According to r2SCAN, Cd3Hg2S4Te (space group Imm2) (at 4 GPa) (remark: without LO-TO splitting) has a highest zone-center phonon of 298 cm⁻¹.

According to SevenNet-l3i5+D3(BJ) (machine-learned potential), a sheet of AgSCO3F3 (space group R-3) (1 layer) has a cleavage energy of 0.13 J/m².

According to r2SCAN, Ag3SnF7 (space group Cm) has a powder d of 3.27 pm/V, a largest d with pump and harmonic polarised alike of 6.58 pm/V and a Miller ratio of 0.469 pm/V.

At the r2SCAN and PBEsol+U level, BaDy2CuO5 (space group Pnma) shows a highest polar longitudinal frequency of 610 cm-1.

At the r2SCAN level, FePd3 (space group P63/mmc) shows a volume of 14.4 Å³ per atom.

According to r2SCAN+rVV10, the interface between V (110) and MgO (001) (remark: this method failed a lab check: a work of adhesion's change between two substrates) has a work of separation of 1.14 J/m², a work of adhesion (at most twice the metal's surface energy) of 1.14 J/m² and a contact angle of 128 degrees.

At the r2SCAN level, Sr5Zn2Sn5 (space group C2/m) shows a states at the Fermi level per eV per atom of its element (Sr 4d) of 0.24, a states at the Fermi level per eV per atom of its element (Zn 3d) of 0.010, a states at the Fermi level per eV per atom of its element (Sn 5s) of 0.035 and a states at the Fermi level per eV per atom of its element (Sn 5p) of 0.53.

According to r2SCAN, the Cu2As/GaN (10-10) interface has an interface energy of 1.37 J/m².

At the RS-DDH level, K4AuBr2Cl (space group P2/m) (lattice parameters set to Rb4AuBr2Cl values) shows a calculated band gap of 5.26 eV.

At the r2SCAN level, SrBi6O4(PO4)4 (space group P-1) shows an electrons per atom (filled shells, Bi 6s) of 1.8, a band centre from the valence band top (filled shells, Bi 6s) of -7.79 eV, an electrons per atom (filled shells, Bi 6p) of 1.3, a band centre from the valence band top (filled shells, Bi 6p) of -3.62 eV, an electrons per atom (filled shells, P 3p) of 1.0 and a band centre from the valence band top (filled shells, P 3p) of -4.96 eV.

At the r2SCAN+rVV10 level, CaCdVO3Te (space group P21) shows a density of 4.47 g/cm³, an energy above competing phases of 91 meV/atom and a cohesive energy of 5.05 eV/atom.

At the DD-RSH-CAM level, Li(Ca) in Ca2Al2Hf2O9 (space group Pbcn) (remark: further charges may be stable) shows a transition level above valence band (0/-1) of 2.37 eV and a transition level below conduction band (0/-1) of 6.13 eV.

According to r2SCAN+rVV10, Cs4PbCd3Cl12 (space group Im-3m) has an electron density of states mass of 2.9 m_e, an effective density of conduction states at 300 K of 1.2e+20 per cm³, a distance to the next conduction band of 0.58 eV, a hole mass of 0.59 m_e, a hole density of states mass of 0.58 m_e and an effective density of valence states at 300 K of 1.1e+19 per cm³.

According to r2SCAN, W2IrB2 (space group Immm) has a field gradient Vzz (B) of -0.48 ×10²¹ V/m², a quadrupole coupling size (B) of 0.472 MHz and a highest NQR line (B) of 0.240 MHz.

According to r2SCAN+rVV10, ScTe4 (space group P4/mcc) has a volume of 31.2 Å³ per atom.

At the HSE06 + SOC level, As2Se3 (space group P-1) shows a undoped Seebeck coefficient (900 K) of -149 μV/K.

According to r2SCAN, Sr3Ge2Si2 (space group Immm) has an elastic constant (C11) of 84.0 GPa, an elastic constant (C12) of 27.8 GPa, an elastic constant (C13) of 26.9 GPa, an elastic constant (C22) of 88.4 GPa, an elastic constant (C23) of 24.0 GPa and an elastic constant (C33) of 96.7 GPa.

According to HSE06, NaTaO3 (space group R3c) has a calculated least direct gap of 4.42 eV. Experimentally, NaTaO3 (orthorhombic perovskite, Pnma) has a band gap of 4.0 eV.

According to r2SCAN, LaFe6Al6 (space group Immm) has an elastic constant (C44) of 55.0 GPa, an elastic constant (C55) of 76.0 GPa and an elastic constant (C66) of 57.9 GPa.

According to r2SCAN, Ca3IrGa3 (space group C2/m) has a states at the Fermi level per eV per atom of its element (Ca 3d) of 0.41, a states at the Fermi level per eV per atom of its element (Ir 5d) of 0.56, a states at the Fermi level per eV per atom of its element (Ga 4s) of 0.045 and a states at the Fermi level per eV per atom of its element (Ga 4p) of 0.72.

At the HSE06 level, YCo2SiSb (space group I4mm) shows a calculated band gap of 0.00 eV.

According to r2SCAN+rVV10, In2NpCl4F2 (space group C2/m) has a formation energy of -2.14 eV per atom.

According to r2SCAN, RuIrGa2 (space group P4/mmm) has a field gradient Vzz (Ru) of -4.35 ×10²¹ V/m², a field gradient's asymmetry (Ru) of 0.00, a quadrupole coupling size (Ru) of 48.4 MHz, a highest NQR line (Ru) of 14.5 MHz, a field gradient Vzz (Ga) of 1.01 ×10²¹ V/m² and a field gradient's asymmetry (Ga) of 0.91.

At the r2SCAN level, RaBe2N2 (space group I4/mcm) shows a calculated least direct gap of 1.24 eV and a calculated band gap with spin-orbit coupling of 1.11 eV.

At the r2SCAN level, Zn2SiS4 (space group I-42m) (at a temperature of 600 K) shows a lattice thermal conductivity (a) of 5.3 W/(m K), a lattice thermal conductivity (b) of 5.3 W/(m K) and a lattice thermal conductivity (c) of 7.3 W/(m K).

At the r2SCAN+rVV10 level, C12H11ClN4O4 (space group P-1) shows an electrons per atom (filled shells, N 2p) of 3.4, a band centre from the valence band top (filled shells, N 2p) of -5.12 eV, an electrons per atom (filled shells, Cl 3p) of 5.0 and a band centre from the valence band top (filled shells, Cl 3p) of -3.14 eV.

According to r2SCAN, Pt3AuZn2 (space group P4/mmm) has an absorption of a small sphere in water (400 to 700 nm) of 20 μm²/μm³ and an absorption of a small sphere in water (700 to 1350 nm) of 5.4 μm²/μm³.

At the HSE06 level, Pb2SnF8 (space group C2/m) shows a lowest optical phonon at the zone centre (negative if imaginary) of 57.20 cm⁻¹.

According to r2SCAN shifted to the HSE06 gap, BaMg2FeH8 (space group P-3m1) has a refractive index at long wavelengths of 1.95, an electronic permittivity of 3.79, a refractive index at 589 nm of 1.99, a birefringence at long wavelengths of 0.015, a birefringence at 589 nm of 0.014 and a Abbe number of 29.

At the r2SCAN level, Zr5AgSn3 (space group P63/mcm) shows an electrons per atom (filled shells, Zr 4d) of 3.1, a band centre from the Fermi level (filled shells, Zr 4d) of -1.67 eV, an electrons per atom (filled shells, Ag 4d) of 9.7, a band centre from the Fermi level (filled shells, Ag 4d) of -5.40 eV, an electrons per atom (filled shells, Sn 5s) of 1.3 and a band centre from the Fermi level (filled shells, Sn 5s) of -7.85 eV.

At the r2SCAN level, Sr2AgIn3Ga4 (space group P-4m2) shows a mean interband ε2 from 800 to 2500 nm of 29.

According to PBEsol, KAlSeTe (space group I212121) ([010] axis strained uniaxially by +2.4%) (remark: without LO-TO splitting) has a highest zone-center phonon of 373 cm⁻¹.